DFT results

Compound; Space group; Theory; Average QTAIM atomic volume of W [Å3]; Average QTAIM atomic volume of O [Å3]; Average QTAIM atomic volume of F [Å3]
WOF3; C2/m; r2SCAN+U+rVV10; 9.6; 13.0; 13.1